Calculated properties

| compound | symmetry | system | functional | result |
|---|---|---|---|---|
| BaSc(AsO4)2 | C2/m | - | r²SCAN | average electron effective mass 2.40 m_0 |
| TiAu2Cu | P4/mmm | (110) slab, 6.3 Å film | HSE06 | electron work function 4.36 eV |